{"formula": "1L antimonene/NbC(100) interface", "xc": "r²SCAN+rVV10", "unrelaxed work of adhesion [J m⁻²]": 0.677, "interfacial spacing [Å]": 2.97, "contact work function [eV]": 3.69, "change in vacuum level upon adsorption of the 2D material [eV]": 0.194}
{"formula": "1L SnSe/NiSi2(110) interface", "xc": "r²SCAN+rVV10", "unrelaxed work of adhesion [J m⁻²]": 0.722, "interfacial spacing [Å]": 2.76, "contact work function [eV]": 4.96, "change in vacuum level upon adsorption of the 2D material [eV]": -0.606}
{"formula": "1L WS2/Ti3C2Cl2 interface", "xc": "r²SCAN+rVV10", "unrelaxed work of adhesion [J m⁻²]": 0.305, "interfacial spacing [Å]": 3.20, "contact work function [eV]": 4.53, "change in vacuum level upon adsorption of the 2D material [eV]": 0.136}
{"formula": "1L α-In2Se3 (octahedral In down)/Mo(111) interface", "xc": "r²SCAN+rVV10", "remark": "the sheet didn't stay whole", "unrelaxed work of adhesion [J m⁻²]": 5.113, "interfacial spacing [Å]": 1.349, "contact work function [eV]": 4.127, "change in vacuum level upon adsorption of the 2D material [eV]": 0.294}
{"formula": "1L PbI2/Os(0001) interface", "xc": "r²SCAN+rVV10", "remark": "the sheet didn't stay whole", "unrelaxed work of adhesion [J m⁻²]": 1.17, "interfacial spacing [Å]": 2.67, "contact work function [eV]": 5.43, "change in vacuum level upon adsorption of the 2D material [eV]": -1.10}
{"formula": "monolayer MoSe2 on WSi2(110)", "xc": "r²SCAN+rVV10", "unrelaxed work of adhesion [J m⁻²]": 0.872, "interfacial spacing [Å]": 2.737, "contact work function [eV]": 4.264, "change in vacuum level upon adsorption of the 2D material [eV]": 0.133}
{"formula": "1L MoSe2/Ni(111) interface", "xc": "r²SCAN+rVV10", "unrelaxed work of adhesion [J m⁻²]": 1.21, "interfacial spacing [Å]": 2.29, "contact work function [eV]": 5.03, "change in vacuum level upon adsorption of the 2D material [eV]": -0.467}
{"formula": "1L WS2/Mg(0001) interface", "xc": "r²SCAN+rVV10", "unrelaxed work of adhesion [J m⁻²]": 0.497, "interfacial spacing [Å]": 2.74, "contact work function [eV]": 3.96, "change in vacuum level upon adsorption of the 2D material [eV]": 0.390}